Q: What does DFT-r2SCAN give for parkerite-type Rh3Bi2S2?
A: The Rh-4d N(EF) per eV per Rh atom is 0.36, the Bi-6s N(EF) per eV per Bi atom is 0.043, the Bi-6p N(EF) per eV per Bi atom is 0.23 and the S-3p N(EF) per eV per S atom is 0.16.

Task: estimate the DFT-r2SCAN result for orthorhombic Li6Sr3Ta2O11 (#51).
Answer: root mean square displacement (RMSD) of Li along the crystallographic a axis at 298 K 0.129 Å, square root of the b-axis mean-square displacement of Li at 298 K 0.098 Å, rms displacement of Li along c at 298 K 0.108 Å, root mean square displacement (RMSD) of Sr along the crystallographic a axis at 298 K 0.075 Å, square root of the b-axis mean-square displacement of Sr at 298 K 0.079 Å and rms displacement of Sr along c at 298 K 0.074 Å

Task: estimate the DFT-r2SCAN result for monoclinic Sc3PtSn3 (#12).
Answer: mean net atomic charge of Sc from Bader analysis 1.51 e, mean net atomic charge of Pt from Bader analysis -1.84 e and mean net atomic charge of Sn from Bader analysis -0.89 e

Q: What does DFT-r2SCAN give for L21 Co2ZrAl?
A: The most intense Raman peak is 209 cm^-1.

Task: estimate the DFT-r2SCAN result for rhombohedral YSc2Ni9 (#166).
Answer: ħω_p 2.80 eV, RMS Fermi velocity 2.20 ×10⁵ m/s, figure of merit ρ0λ 16.2 ×10⁻¹⁶ Ω m², lowest free-carrier plasma energy 2.37 eV, maximum plasma frequency 2.99 eV and ρλ product along the best axis 14.4 ×10⁻¹⁶ Ω m²

Q: What does DFT-r2SCAN give for orthorhombic Sn4OF6 (#19)?
A: The cell volume per atom is 19.5 Å3/atom.

Q: What does DFT-r2SCAN give for rhombohedral Ag2Cd3P10 (#160)?
A: The electron mass m* in the basal (ab) plane is 0.29 m0 and the electron mass parallel to the c-axis is 0.24 m0.

Task: estimate the DFT-r2SCAN result for the S 2p core level of orthorhombic InS (#58) (reference: 2H-TaS2, in space group 194).
Answer: binding energy EB (E_VBM = 0) 160.66 eV, XPS binding energy shift -0.15 eV, ΔBE (initial-state contribution) -0.45 eV and screening contribution to ΔEB 0.30 eV